Computed values

Formula; Symmetry; Theory; Remark; Result; measured
Ta₂O₅ (tantalum pentoxide); Pmmn, orthorhombic; HSE06; -; "lattice thermal conductivity along a at 300 K by the Boltzmann equation in HSE06 11.47 W/(m K); lattice thermal conductivity along b at 300 K by the Boltzmann equation in HSE06 6.02 W/(m K); lattice thermal conductivity along c at 300 K by the Boltzmann equation in HSE06 18.96 W/(m K); free path beyond which half of the heat is carried at 300 K by the Boltzmann equation in HSE06 17.9 nm; mean lattice thermal conductivity with one isotope of each element at 300 K by the Boltzmann equation in HSE06 12.17 W/(m K); share of the heat-carrying phonons' scattering that is by four-phonon collisions at 300 K by the Boltzmann equation in HSE06 9.0 %"; Ta2O5 (phase not stated): thermal conductivity 0.12 W/(m K) (cross-plane, 0.5-2.0 um sputtered film on silicon), thermal conductivity 0.2 W/(m K) (thin film coating, photothermal displacement)
ZnIn₂SnO₆; R3, rhombohedral; HSE06; -; "lattice thermal conductivity along a at 300 K by the Boltzmann equation in HSE06 6.42 W/(m K); lattice thermal conductivity along b at 300 K by the Boltzmann equation in HSE06 6.42 W/(m K); lattice thermal conductivity along c at 300 K by the Boltzmann equation in HSE06 5.88 W/(m K); free path beyond which half of the heat is carried at 300 K by the Boltzmann equation in HSE06 52.7 nm; mean lattice thermal conductivity with one isotope of each element at 300 K by the Boltzmann equation in HSE06 6.28 W/(m K); share of the heat-carrying phonons' scattering that is by four-phonon collisions at 300 K by the Boltzmann equation in HSE06 10.6 %"; -
TaVO4; I41md; HSE06; without scattering by spins; "lattice thermal conductivity along a at 300 K by the Boltzmann equation in HSE06 12.88 W/(m K); lattice thermal conductivity along b at 300 K by the Boltzmann equation in HSE06 12.88 W/(m K); lattice thermal conductivity along c at 300 K by the Boltzmann equation in HSE06 12.22 W/(m K); mean lattice thermal conductivity with one isotope of each element at 300 K by the Boltzmann equation in HSE06 12.66 W/(m K); lattice thermal conductivity in its best direction at 300 K by the Boltzmann equation in HSE06 12.88 W/(m K)"; -
K₂NaBP₂; C2/m, monoclinic; HSE06; -; "lattice thermal conductivity along a at 300 K by the Boltzmann equation in HSE06 0.69 W/(m K); lattice thermal conductivity along b at 300 K by the Boltzmann equation in HSE06 0.98 W/(m K); lattice thermal conductivity along c at 300 K by the Boltzmann equation in HSE06 0.91 W/(m K); free path beyond which half of the heat is carried at 300 K by the Boltzmann equation in HSE06 5.8 nm; mean lattice thermal conductivity with one isotope of each element at 300 K by the Boltzmann equation in HSE06 0.87 W/(m K); share of the heat-carrying phonons' scattering that is by four-phonon collisions at 300 K by the Boltzmann equation in HSE06 21.3 %"; -